Simulation summary

At the r²SCAN with HSE06 band edges level, In on Zn's site in ZnAl10O16 (space group R3m) shows a number of unpaired electrons (q = +1) of 0.00, a number of unpaired electrons (q = 0) of 1 and a number of unpaired electrons (q = -1) of 0.00.

At the r²SCAN with HSE06 band edges level, O vacancy in La6MoO12 (space group R-3) (site 18f at 0.04 0.18 0.89) (remark: further charges may be stable) shows a number of unpaired electrons (q = +2) of 0.00 and a number of unpaired electrons (q = +1) of 1.

According to r²SCAN with HSE06 band edges, a P antisite on the Si site in tetragonal CdSiP2 (cadmium silicon diphosphide) (space group I-42d) has a number of unpaired electrons (q = +1) of 0.00, a number of unpaired electrons (q = 0) of 1 and a number of unpaired electrons (q = -1) of 0.00.

According to r²SCAN with HSE06 band edges, the Ge vacancy in orthorhombic Mg2GeSiN4 (space group Pmn21) has a number of unpaired electrons (q = -2) of 2, a number of unpaired electrons (q = -3) of 1 and a number of unpaired electrons (q = -4) of 0.00.

At the r²SCAN with HSE06 band edges level, F substituting for O in orthorhombic PdNa2O2 (space group Immm) shows a number of unpaired electrons (q = +1) of 0.00, a number of unpaired electrons (q = 0) of 1 and a number of unpaired electrons (q = -1) of 0.00.

According to r²SCAN with HSE06 band edges, a N antisite on the Al site in triclinic Al17O21N3 (space group P1) (Wyck. 1a, frac. coords. 0.74 0.37 0.51) (remark: further charges may be stable) has a number of unpaired electrons (q = +1) of 1, a number of unpaired electrons (q = 0) of 0.00, a number of unpaired electrons (q = -1) of 1, a number of unpaired electrons (q = -2) of 2, a number of unpaired electrons (q = -3) of 1 and a number of unpaired electrons (q = -4) of 0.00.

According to r²SCAN with HSE06 band edges, an In antisite on the Mo site in tetragonal MoIn2O6 (space group P42/mnm) has a number of unpaired electrons (q = 0) of 1, a number of unpaired electrons (q = -1) of 0.00, a number of unpaired electrons (q = -2) of 1 and a number of unpaired electrons (q = -3) of 0.00.

According to r²SCAN+rVV10 with HSE06 band edges, Cr on In's site in In4As3P (space group Pmm2) (site 1b at 0 0.5 0.02) has a number of unpaired electrons (q = +1) of 2 and a number of unpaired electrons (q = 0) of 3.

According to r²SCAN with HSE06 band edges, O substituting for Se in marcasite-type iron diselenide (space group Pnnm) (remark: further charges may be stable) has a number of unpaired electrons (q = +2) of 2, a number of unpaired electrons (q = -1) of 1 and a number of unpaired electrons (q = -2) of 0.00.

According to r²SCAN+rVV10 with HSE06 band edges, Fe substituting for Hf in rhombohedral HfS2 (hafnium(IV) sulfide) (space group R-3m) has a number of unpaired electrons (q = +1) of 3, a number of unpaired electrons (q = 0) of 2, a number of unpaired electrons (q = -1) of 5 and a number of unpaired electrons (q = -2) of 4.

According to r²SCAN with HSE06 band edges, a Rb antisite on the Li site in orthorhombic Pb3Li14Rb2O14 (space group Immm) (Wyckoff 16o, x = 0.23, y = 0.34, z = 0.13) has a number of unpaired electrons (q = +2) of 0.00, a number of unpaired electrons (q = +1) of 1 and a number of unpaired electrons (q = 0) of 0.00.

At the r²SCAN with HSE06 band edges level, N on S's site in Bi2In4S9 (space group P-3c1) (site 12g at 0.03 0.38 0.92) (remark: further charges may be stable) shows a number of unpaired electrons (q = +3) of 0.00, a number of unpaired electrons (q = +2) of 1, a number of unpaired electrons (q = +1) of 0.00 and a number of unpaired electrons (q = -1) of 0.00.

According to r²SCAN with HSE06 band edges, P substituting for Si in tetragonal Li3NaSiO4 (space group I41/a) (remark: further charges may be stable) has a number of unpaired electrons (q = +1) of 0.00 and a number of unpaired electrons (q = 0) of 1.

According to r²SCAN+rVV10 with HSE06 band edges, C on P's site in K3AlP2 (space group P-1) (site 2i at 0.28 0.78 0.86) has a number of unpaired electrons (q = +2) of 1, a number of unpaired electrons (q = +1) of 0.00, a number of unpaired electrons (q = 0) of 1 and a number of unpaired electrons (q = -1) of 0.00.

According to r²SCAN with HSE06 band edges, F substituting for Se in chalcopyrite CuBSe2 has a number of unpaired electrons (q = +1) of 0.00, a number of unpaired electrons (q = -1) of 0.00 and a number of unpaired electrons (q = -2) of 1.

According to r²SCAN+rVV10 with HSE06 band edges, Sr vacancy in Sr3In2P4 (space group Pnnm) (site 4g at 0.29 0.2 0) (remark: further charges may be stable) has a number of unpaired electrons (q = -1) of 1 and a number of unpaired electrons (q = -2) of 0.00.

According to r²SCAN+rVV10 with HSE06 band edges, F substituting for O in monoclinic C6H4CsNO3 (space group P21/c) (4e (0.14, 0.49, 0.16)) (remark: further charges may be stable) has a number of unpaired electrons (q = +1) of 0.00 and a number of unpaired electrons (q = 0) of 1.

According to r²SCAN with HSE06 band edges, Ni substituting for Ga in trigonal Ga3InN4 (space group P3m1) (on the 1b lattice site, (x, y, z) = (1/3, 2/3, 0.26)) (remark: further charges may be stable) has a number of unpaired electrons (q = 0) of 3 and a number of unpaired electrons (q = -1) of 2.

At the r²SCAN+rVV10 with HSE06 band edges level, F substituting for Se in orthorhombic AgRbSe4 (space group P212121) (Wyck. 4a, frac. coords. 0.19 0.86 0.1) (remark: further charges may be stable) shows a number of unpaired electrons (q = +1) of 0.00, a number of unpaired electrons (q = 0) of 1 and a number of unpaired electrons (q = -1) of 0.00.

According to r²SCAN with HSE06 band edges, interstitial O in ZnSO4 (space group Pnma) (remark: By its imaginary polar vibration the perfect crystal would distort at 0 K, and these numbers are for the undistorted form) has a number of unpaired electrons (q = +2) of 0.00, a number of unpaired electrons (q = +1) of 1, a number of unpaired electrons (q = 0) of 0.00 and a number of unpaired electrons (q = -2) of 0.00.

According to r²SCAN with HSE06 band edges, a native W interstitial in α-WLa2O6 has a number of unpaired electrons (q = 0) of 0.00.

According to r²SCAN with HSE06 band edges, Cl substituting for F in triclinic BaPF7 (space group P-1) (Wyck. 2i, x/a = 0.28, y/b = 0.59, z/c = 0.59) (remark: further charges may be stable) has a number of unpaired electrons (q = +2) of 0.00, a number of unpaired electrons (q = +1) of 1 and a number of unpaired electrons (q = 0) of 0.00.

According to r²SCAN with HSE06 band edges, a Mo antisite on the Nb site in triclinic MoNb2O8 (space group P1) (Wyck. 1a, frac. coords. 0 0 0) (remark: further charges may be stable) has a number of unpaired electrons (q = +1) of 0.00 and a number of unpaired electrons (q = 0) of 1.

According to r²SCAN with HSE06 band edges, the O vacancy in rhombohedral NiCa4O6 (space group R-3c) has a number of unpaired electrons (q = +2) of 0.00 and a number of unpaired electrons (q = +1) of 1.

According to r²SCAN with HSE06 band edges, Co substituting for C in 3C-carborundum (remark: further charges may be stable) has a number of unpaired electrons (q = +2) of 1, a number of unpaired electrons (q = +1) of 0.00 and a number of unpaired electrons (q = 0) of 1.

At the r²SCAN with HSE06 band edges level, Sb on Ge's site in CaGe2O5 (space group Pbam) (site 4e at 0 0 0.25) (remark: further charges may be stable) shows a number of unpaired electrons (q = +1) of 0.00 and a number of unpaired electrons (q = 0) of 1.

According to r²SCAN with HSE06 band edges, Cd vacancy in MgCdSi2As4 (space group I-4) has a number of unpaired electrons (q = +2) of 0.00, a number of unpaired electrons (q = 0) of 2, a number of unpaired electrons (q = -1) of 1 and a number of unpaired electrons (q = -2) of 0.00.

At the r²SCAN with HSE06 band edges level, Zn substituting for In in triclinic InSeO4H (space group P-1) (Wyck. 2i, x/a = 0.31, y/b = 0.69, z/c = 0.49) (remark: further charges may be stable) shows a number of unpaired electrons (q = +2) of 1, a number of unpaired electrons (q = 0) of 1 and a number of unpaired electrons (q = -1) of 0.00.

According to r²SCAN+rVV10 with HSE06 band edges, Te substituting for I in tetragonal K2Rb2OI2 (space group I4/mmm) (remark: further charges may be stable) has a number of unpaired electrons (q = 0) of 1 and a number of unpaired electrons (q = -1) of 0.00.

At the r²SCAN with HSE06 band edges level, S substituting for N in hexagonal MgCN2 (magnesium carbodiimide) (space group P63/mmc) shows a number of unpaired electrons (q = +1) of 0.00, a number of unpaired electrons (q = 0) of 1, a number of unpaired electrons (q = -1) of 0.00, a number of unpaired electrons (q = -2) of 1 and a number of unpaired electrons (q = -3) of 0.00.

At the r²SCAN with HSE06 band edges level, a S antisite on the Ga site in tetragonal GaAg2BS4 (space group I-4) shows a number of unpaired electrons (q = +1) of 0.00, a number of unpaired electrons (q = 0) of 1, a number of unpaired electrons (q = -1) of 0.00, a number of unpaired electrons (q = -2) of 1 and a number of unpaired electrons (q = -3) of 0.00.

At the r²SCAN with HSE06 band edges level, the Y vacancy in orthorhombic YCoO3 (yttrium orthocobaltite) (space group Pnma) (remark: further charges may be stable) shows a number of unpaired electrons (q = +1) of 2, a number of unpaired electrons (q = 0) of 1, a number of unpaired electrons (q = -1) of 2, a number of unpaired electrons (q = -2) of 1 and a number of unpaired electrons (q = -3) of 0.00.